DFT results

r2SCAN+rVV10 gives the Al(111)–KCl(110) interface (remark: this method failed a lab check: a work of adhesion's change between two substrates) an ideal work of separation of 0.29 J m-2, an adhesion energy Wad (capped at twice the metal's surface energy) of 0.29 J m-2 and a wetting angle of 136 °.